First-principles data

Ca4V3O10 (I4/mmm) was studied in r2SCAN, where its volume of the conventional unit cell equals 384.2 Å³ and its number of atoms in the cell equals 34.

Within r2SCAN, CuIn5 (Cmmm) is found to have a volume of the conventional unit cell (Z = 2) of 279.4 Å³.

AuSn2 (C2/c) was studied in PET-OMAD-S (machine-learned potential), where its volume of the conventional unit cell equals 277.0 Å³, its number of atoms in the cell equals 12 and its volume per atom equals 23.09 Å³.

SrRh2O6 (P-31m) was studied in PBEsol, where its volume of the conventional unit cell (9 atoms) equals 120.6 Å³ and its volume per atom equals 13.40 Å³.

Within r2SCAN, Ti2TaVN6 (P-4m2) is found to have a volume of the conventional unit cell of 858.4 Å³ and a number of atoms in the cell of 80.

K3Sb2 (C2/c) was studied in r²SCAN+rVV10, where its volume of the conventional unit cell equals 765.6 Å³ and its number of formula units Z equals 4.

tetragonal sodium tetrahydroborate (P4_2/nmc) was studied in MS2, where its volume of the conventional unit cell equals 106.2 Å³, its number of formula units Z equals 2 and its volume per atom equals 8.850 Å³.

CsKRb2Mg4Bi4 (I4mm) was studied in PBEsol, where its volume of the conventional unit cell (24 atoms) equals 846.9 Å³ and its volume per atom equals 35.29 Å³.